First-principles data

r2SCAN meta-GGA run on Y5Pd2Zn in I4/mcm finished: net magnetic moment μ = 0.09 μB/atom
DFT (PBEsol) run on HgHfPd in P4/nmm finished: lowest zone-centre optic mode frequency (negative when imaginary) = 56.01 1/cm
r2SCAN meta-GGA run on AuGeSi in Amm2 finished: 11 component of the elastic stiffness tensor in Voigt notation = 97.9 GPa, 12 component of the elastic stiffness tensor in Voigt notation = 18.9 GPa, 13 component of the elastic stiffness tensor in Voigt notation = 119 GPa, 22 component of the elastic stiffness tensor in Voigt notation = 123 GPa, 23 component of the elastic stiffness tensor in Voigt notation = 46.4 GPa, 33 component of the elastic stiffness tensor in Voigt notation = 215 GPa
r2SCAN, against HSE06's band edges run on spinel Mg2GeO4, Ge-site Al (Al_Ge) finished: acceptor ionization energy ΔE_A from the valence band edge = 1.80 eV, deepest defect energy level (above the VBM or below the CBM, whichever is closer) = 1.80 eV
PBE0 run on cubic Y2O3 in Ia-3, vacancy on the Y sublattice complexed with the H interstitial (V_Y–H_i) (remark: the host may rearrange around v_Y–H_i(+2); the host may rearrange around v_Y(+1)) finished: binding energy E_b for V_Y[1+] + H_i[1+] -> (V_Y–H_i)[2+] (positive means attraction) = 0.96 eV
r2SCAN+rVV10 run on Cs3Gd2I9 in P63/mmc finished: theoretical band gap E_g = 2.58 eV
r2SCAN+rVV10 run on Ba3P2Se8 in P21/c finished: bulk/shear modulus ratio = 2.13, speed of longitudinal sound waves = 3.35 km/s, transverse sound velocity = 1.80 km/s, Debye sound velocity v_D = 2.01 km/s, θ_D = 194 K, minimum lattice thermal conductivity = 0.41 W/m·K
r2SCAN meta-GGA run on Bi2(SO4)3 in C2/c finished: energy offset between the first and second valence bands = 0.00 eV
HSE06 hybrid DFT run on ScCo3B2 in P6/mmm, +2% uniaxial strain parallel to [11-20] finished: lowest zone-centre optic mode frequency (negative when imaginary) = 143.9 1/cm
r2SCAN meta-GGA run on YMn3B2 in P6/mmm finished: main component V_zz of the EFG tensor at B = -0.48 ×10²¹ V/m², electric field gradient asymmetry η at the boron nucleus = 0.00, magnitude of C_Q(B) = 0.475 MHz, max. NQR freq. (B) = 0.237 MHz
r2SCAN+rVV10 run on Mg2WSe5 in Pca21 finished: net magnetic moment μ = 0.00 μB/atom
r2SCAN meta-GGA run on Ba3O2F in Immm finished: CIELAB lightness L* = 50, CIELAB red-green coordinate a* = 59, CIELAB b* = 63, CIE 1976 a,b chroma = 86
r2SCAN meta-GGA run on Ru7B3 in P63mc finished: 11 component of the elastic stiffness tensor in Voigt notation = 479 GPa, 12 component of the elastic stiffness tensor in Voigt notation = 240 GPa, 13 component of the elastic stiffness tensor in Voigt notation = 219 GPa, 33 component of the elastic stiffness tensor in Voigt notation = 499 GPa, 44 component of the elastic stiffness tensor in Voigt notation = 102 GPa
r2SCAN meta-GGA run on LuO3 in Cmcm, +2% biaxial strain in the (001) plane, other dimensions held finished: D(E) averaged from about 0.2 eV below to about 0.2 eV above E_F = 1.055 states/eV per atom, total energy per atom referenced to zero strain = 5.570 meV per atom, direction-averaged in-plane stress σ_ip (positive for tension) = 3.909 GPa
r2SCAN+rVV10 shifted to the HSE06 gap run on C18H18Eu2N2O22 in P-1 finished: direct optical absorption onset E_onset at 1 μm⁻¹ = 2.85 eV, theoretical absorption onset relative to the band gap = 0.03 eV, direct optical absorption onset E_onset at 10 μm⁻¹ = 3.68 eV, direct optical absorption coefficient α at λ = 589 nm = 0.00 per μm, photovoltaic efficiency limit of a 0.5 μm film from direct optical transitions = 5.7 %
HSE06 hybrid DFT run on CsNa3S10 in P21/c finished: net magnetic moment μ = 0.00 μB/atom
r2SCAN+rVV10 shifted to the HSE06 gap run on Pu(HF2)F3 in C2/c finished: n(589 nm) at 32° from the a axis = 1.49, principal refractive index at 589 nm (axis inclined 11° to c) = 1.54, refractive index along the b axis at 589 nm = 1.62
DD-RSH-CAM run on SrAl4O7 in C2/c, Sr-site Li (Li_Sr) (remark: further charges may be stable) finished: (0/1-) charge transition level above the VBM = 2.81 eV, (0/1-) charge transition level below the CBM = 5.24 eV
HSE06 hybrid DFT run on CaMoO4 in P21/c finished: lowest zone-centre optic mode frequency (negative when imaginary) = 13.45 1/cm
r2SCAN+rVV10 with HSE06 band edges run on orthorhombic Ca2Ge(100)/rhombohedral Ba3V2O8(0001) junction finished: VBO (Ca2Ge relative to Ba3V2O8) = 4.94 eV, CBO (Ca2Ge relative to Ba3V2O8) = 0.29 eV
r2SCAN meta-GGA run on MgNb2S4 in Pnnm finished: theoretical band gap E_g = 0.62 eV
r2SCAN+rVV10 run on PdGeSe3 in C2/m finished: 11 component of the elastic stiffness tensor in Voigt notation = 34.5 GPa, 12 component of the elastic stiffness tensor in Voigt notation = 11.9 GPa, 13 component of the elastic stiffness tensor in Voigt notation = 13.3 GPa, 22 component of the elastic stiffness tensor in Voigt notation = 127 GPa, 23 component of the elastic stiffness tensor in Voigt notation = 18.7 GPa, 33 component of the elastic stiffness tensor in Voigt notation = 30.7 GPa
r2SCAN meta-GGA run on AgZr(BO3)2 in C2/c finished: main component V_zz of the EFG tensor at Ag = 6.59 ×10²¹ V/m², electric field gradient asymmetry η at the silver nucleus = 0.02, main component V_zz of the EFG tensor at Zr = 10.9 ×10²¹ V/m², electric field gradient asymmetry η at the zirconium nucleus = 0.17, magnitude of C_Q(Zr) = 46.4 MHz, max. NQR freq. (Zr) = 13.8 MHz
r2SCAN meta-GGA run on Mg2In3Ga2 in P-1 finished: unscreened plasma energy of the conduction electrons = 6.01 eV, unscreened plasma energy (minimum over polarisation directions) = 4.86 eV, lowest plasmon excitation energy = 12.04 eV, plasmonic quality factor −ε_1/ε_2 at 633 nm = 0.82, fraction of incident sunlight absorbed by an opaque specimen = 23 %, daylight transmittance of a 10 nm film = 12 %
HSE06 hybrid DFT run on MgCdZn2O4(1 1 0) slab in I-42m, terminated by O over 2 Zn, from the bulk band edges finished: surface ionization potential = 7.21 eV
r2SCAN+D4 run on As2Te2Se in C2/m finished: net magnetic moment μ = 0.00 μB/atom
r2SCAN+rVV10 run on tetragonal Cu2S(101) deposited on cubic SrTiO3(100) finished: interfacial work of separation = 0.787 J m⁻², minimum distance across the interface d_min = 1.88 angstrom, dipole potential step across the interface = 1.94 eV
r2SCAN with HSE06 band edges run on InPS4 in I-4, In-site Mn (Mn_In) finished: zero-phonon line energy E_ZPL for capture of an electron by the defect with charge 0 = 2.30 eV, reorganization energy for electron capture by the q = 0 defect = 0.48 eV, average phonon energy ⟨ħω⟩ for electron trapping at a defect of charge 0 = 42 meV, lower limit of the Huang-Rhys parameter for electron capture at q = 0 = 11.5, luminescence band maximum for radiative capture of an electron by the defect with charge 0 = 1.83 eV
r2SCAN meta-GGA run on BaPtZn in P63/mmc finished: magnitude of C_Q(Zn) = 27.8 MHz, max. NQR freq. (Zn) = 8.34 MHz
r2SCAN meta-GGA run on Y4Rh3Pd in P4/mmm finished: first-neighbor distance r(Y–Rh) = 2.96 angstrom, first-neighbor distance r(Y–Pd) = 2.99 angstrom
HISS run on Mg2ZrIn in P4/mmm finished: lowest zone-centre optic mode frequency (negative when imaginary) = 86.54 1/cm
r2SCAN meta-GGA run on LaNi3Cu2 in P6/mmm finished: average volume of lanthanum atoms by Bader partitioning = 19.8 Å³, average volume of nickel atoms by Bader partitioning = 13.8 Å³, average volume of copper atoms by Bader partitioning = 12.7 Å³